Simulation summary

Crystal; Space group; System; measured; Method; Remark; Result
Mg₂ScPb; P4/mmm; using the Mg₂ScSn cell parameters; -; DFT-r2SCAN; -; lowest zone-centre optic mode frequency (negative when imaginary) 128.3 cm^-1
CaSmCuO₃Cl; P4/nmm; -; -; DFT-r2SCAN; -; "AFM transition temperature T_N with 4f local moments omitted 215 K; MFA critical temperature neglecting the 4f magnetic moments 420 K; Curie-Weiss temperature Θ_CW (4f moments not included) -284 K; magnon energy bandwidth 511 meV; highest magnon speed 160 km s⁻¹"
CsCl-type rubidium fluoride; -; -; RbF (Fm-3m): band gap = 10.4 eV; r2SCAN+rVV10; -; calculated bandgap energy 7.4 eV
melt-quenched amorphous Ge₅Sb₈Te₃₇S₅₀ (at.%); -; -; -; r2SCAN+rVV10; "a learned potential made the glass; this method failed its lab check; its conductivities tend to be low"; thermal conductivity at 600 K from Allen-Feldman theory 0.149 W m⁻¹ K⁻¹